First-principles data

Nb$_3$Mo$_4$Cr (space group P4/mmm) was studied in r²SCAN, where its formation energy equals -0.01 eV/atom. Ga$_3$IO$_8$ (space group P$\bar{4}$2$_1$m) was studied in r2SCAN+rVV10, where its formation energy equals -1.41 eV/atom. Within r²SCAN, PbO$_2$ (plumbic oxide) (space group C2/m) is found to have a formation energy of -0.92 eV/atom. Experiment gives PbO2 (P42/mnm) a formation enthalpy of -274 kJ/mol (298 K). ScTa2AlB4 (space group P63/mmc) was studied in r²SCAN, where its formation energy equals -0.80 eV/atom. MgIrF6 (space group P312) was studied in r²SCAN, where its formation energy equals -2.47 eV/atom. Within HSE, Sc2Sb (space group P4/nmm) (remark: doubtful: it includes the strain energy of another functional's geometry) is found to have a formation energy of -0.90 eV/atom. Within HSE, BaSrLuAsO$_6$ (space group F$\bar{4}$3m) is found to have a formation energy of -2.70 eV/atom. Within r2SCAN+U+rVV10, Mn$_2$VO(PO$_4$)$_2$ (space group I4cm) is found to have a formation energy of -2.40 eV/atom. In$_2$GaN$_3$ (space group Cmc2$_1$) was studied in r²SCAN, where its formation energy equals -0.27 eV/atom. schafarzikite-type MgSb$_2$O$_4$ was studied in HSE, where its formation energy equals -1.76 eV/atom. Within r²SCAN, Mg$_3$Ni$_6$Ga$_2$ (space group Im$\bar{3}$m) is found to have a formation energy of -0.27 eV/atom. Within r²SCAN, Mg2NiIn (space group P4/mmm) is found to have a formation energy of -0.12 eV/atom. Within r²SCAN, PdPtCu$_3$ (space group C2/m) is found to have a formation energy of -0.12 eV/atom. Within r2SCAN+rVV10, PtSbSe (space group P2$_1$3) is found to have a formation energy of -0.47 eV/atom. CaY$_2$Pt$_3$ (space group P4/mmm) was studied in r²SCAN, where its formation energy equals -1.19 eV/atom. Within WC, BaSb$_2$O$_6$ (barium metaantimonate) (space group P$\bar{3}$1m) (remark: doubtful: it includes the strain energy of another functional's geometry) is found to have a formation energy of -1.96 eV/atom.